Calculated properties

Calculations on the (130) surface of HgMg<sub>2</sub>Te<sub>3</sub> (#44) with r2SCAN+rVV10 yield a surface energy γ of 0.5 J/m2.
Calculations on the (20-1) surface of Al4SiO8 (C2/m) (ending in O over Al) with r²SCAN yield a surface energy γ of 1.2 J/m2.